{"formula": "rhombohedral BiBa2SbO6", "case": "v_O center", "xc": "DD-RSH-CAM", "(+2/0) thermodynamic transition level above the valence band edge [eV]": 1.98, "(+2/0) thermodynamic transition level below the conduction band edge [eV]": 1.56, "(0/-2) thermodynamic transition level above the valence band edge [eV]": 2.99}
{"formula": "Y2S3", "sg": "Fddd", "xc": "MACE-MPA-0 (machine-learned potential)", "remark": "without LO-TO splitting", "highest Γ-point phonon frequency [cm⁻¹]": 311}
{"formula": "Si2CN4", "sg": "Aea2", "case": "under biaxial strain of -1.5% in the (010) plane", "xc": "GFN1-xTB (tight binding)", "mean atomic volume [Å³/atom]": 14.0}
{"formula": "lead uranate", "sg": "Pbcm", "case": "H_i center", "xc": "r²SCAN with HSE06 band edges", "luminescence band width at 300 K for capture of a hole by the defect with charge 0 [eV]": 0.62}
{"formula": "Zn2Al2S5", "sg": "P21", "xc": "r2SCAN", "maximum directional lattice thermal conductivity at 300 K from the Boltzmann transport equation with r2SCAN [W/m·K]": 10.48}
{"formula": "(001) Ir3Os3Re surface", "sg": "Pbcm", "xc": "r2SCAN", "surface energy σ [J/m2]": 2.93}
{"formula": "SnRhCu2", "sg": "P4/mmm", "xc": "r2SCAN", "remark": "metallic, and in good metals electrons carry most of the heat", "B/G": 2.82, "longitudinal sound velocity v_L [km s⁻¹]": 4.88, "transverse speed of sound [km s⁻¹]": 2.39, "mean sound velocity v_m [km s⁻¹]": 2.69, "Debye temperature T_D [K]": 330, "amorphous limit of the lattice thermal conductivity [W/m·K]": 0.91}
{"formula": "SrLaPrCo2ThO8", "sg": "P4mm", "xc": "r²SCAN+U", "density [g/cm^3]": 7.05, "energy relative to competing phases [meV/atom]": 27}
{"formula": "MoBa3N4", "sg": "Pbca", "xc": "r2SCAN", "B/G": 2.31, "longitudinal sound velocity v_L [km s⁻¹]": 3.79, "transverse speed of sound [km s⁻¹]": 1.99, "mean sound velocity v_m [km s⁻¹]": 2.22, "Debye temperature T_D [K]": 238, "amorphous limit of the lattice thermal conductivity [W/m·K]": 0.56}
{"formula": "urusovite (CuAlO5As)", "xc": "r2SCAN", "remark": "without LO-TO splitting", "highest Γ-point phonon frequency [cm⁻¹]": 972}
{"formula": "Sb3O2S3", "sg": "I4/mmm", "xc": "r²SCAN+rVV10", "mean atomic volume [Å³/atom]": 18.9}
{"formula": "ZrSc2Ca3As6", "sg": "C2/m", "xc": "r2SCAN", "mean net atomic charge of Ca from Bader analysis [e]": 1.42, "mean net atomic charge of Sc from Bader analysis [e]": 1.68, "mean net atomic charge of Zr from Bader analysis [e]": 1.83, "mean net atomic charge of As from Bader analysis [e]": -1.57}
{"formula": "GaNb", "sg": "Cmcm", "xc": "PBEsol", "lowest zone-center optical phonon frequency (negative if imaginary) [cm⁻¹]": 95.01}
{"formula": "CuPdRhGe", "sg": "F-43m", "xc": "r2SCAN", "intraband plasma frequency [eV]": 5.80, "root mean square (RMS) electron velocity on the Fermi surface [×10⁵ m/s]": 5.16, "figure of merit ρ_0λ [×10⁻¹⁶ Ω m²]": 9.58}
{"formula": "ordered crystalline indium gallium zinc oxide", "case": "Fe_i migration, 2+ charge state, unpaired electrons: 4", "xc": "RPA+ on r²SCAN's orbitals", "remark": "this method missed its lab check", "ΔE_m ([0 1 0] direction) [eV]": 0.38}
{"formula": "HgCdTe2(001) [P-4m2] [zincblende (100)]/MgBr2(0001) [P-3m1] junction", "xc": "r²SCAN+rVV10", "work of separation W_sep [J/m2]": 0.18, "shortest film–substrate distance [Å]": 3.48, "interface dipole potential step ΔV [eV]": 0.22}